At the HSE level, BiCaO2Cl [I4mm, #107] shows a theoretical bandgap of 3.37 eV.